r2SCAN meta-GGA gives Cs2HgPbS4 in C2 (remark: without LO-TO splitting) a top zone-centre optical mode of 339 cm⁻¹.

r2SCAN with HSE06 band edges gives LuB2 on AlSb(001) (remark: this method failed its lab check) an n-type SBH of 0.91 eV and a p-type SBH of 0.66 eV.

r2SCAN meta-GGA gives BGe$_2$Si$_{14}$Ti$_{16}$ in #1 (no spin) a calculated density of 4.52 g/cc, a crystal binding energy relative to isolated atoms of 5.38 eV/atom and a DOS at the Fermi level of 0.311 per eV per atom.

r2SCAN+rVV10 predicts that alpha-NaFeO2-type CeKS$_2$ has a hole effective mass in the ab plane of 22 m_e.

r2SCAN meta-GGA gives Ba$_2$F$_2$Se$_3$V in #62 an EFG V$_{zz}$ (Ba) of 3.45 ×10²¹ V/m², an EFG asymmetry parameter η at the Ba site of 0.07, a size of the Ba NMR quadrupolar coupling C$_Q$ of 19.7 MHz, a max. NQR freq. (Ba) of 9.85 MHz, an EFG V$_{zz}$ (V) of -1.84 ×10²¹ V/m² and an EFG asymmetry parameter η at the V site of 0.73.

PET-OMat-S (machine-learned potential) gives Mg$_2$SiZn in #38 a lowest optical phonon frequency at Γ (imaginary shown as negative) of 146.4 cm⁻¹.

r2SCAN meta-GGA gives the (20-1) surface of NiPt3B2 in C2/m (ending in Pt over PtB) a scalar surface stress ½ Tr f (positive if tensile) of 2.4 N/m.

r2SCAN+rVV10 gives AsCrS$_4$(100) in #12 (2 S termination above CrAs) a local magnetic moment of the topmost Cr atoms of 2.46 μB.

HSE06 hybrid DFT gives wurtzite CdSe a computed direct band gap of 1.54 eV. Measurements on it find a band gap of 1.7 eV (bulk).

PET-OMat-S (machine-learned potential) predicts that AlFeGe in #129 has a G$_{VRH}$ of 72.32 GPa, a Young's modulus E in the Hill approximation of 182.6 GPa, a C$_{11}$ of 225.9 GPa, a C$_{12}$ of 51.49 GPa, a C$_{13}$ of 86.22 GPa and a C$_{33}$ of 264.6 GPa.

r2SCAN meta-GGA gives NiSbY in #216 (remark: signs depend on the cell's orientation) a piezoelectric strain coefficient d$_{14}$ of 7.5 pC/N.

HSE06 hybrid DFT gives CdO$_{24}$P$_6$Zr$_4$(0001) in #148 (Zr termination above 3 O, from the bulk band edges) a CBM depth below vacuum of 2.60 eV.

r2SCAN meta-GGA predicts that CoNiIr in Cmcm has an absolute value of the spin moment μ$_S$ at the Co site (SOC included) of 2.02 μB, an absolute value of the spin moment μ$_S$ at the Ni site (SOC included) of 0.86 μB, an absolute value of the spin moment μ$_S$ at the Ir site (SOC included) of 0.67 μB and a total m$_s$ (with SOC) of 3.39 μB per formula unit.

r2SCAN meta-GGA predicts that Ge$_2$Sc in #141 has a maximum phonon energy of 34 meV.

PET-MAD-S 1.6 (machine-learned potential) predicts that FrPdS$_2$ in #63 (remark: doubtful: it relaxed to a cell whose proportions differ from the given one's by over 8%) has a volume of 36.2 Å^3/atom.

HSE06+D3(BJ) predicts that alpha-tetrathiafulvalene (C$_6$H$_4$S$_4$) (+1.5% biaxial strain in the (001) plane, other dimensions held) has a computed E$_{gap}$ of 2.27 eV.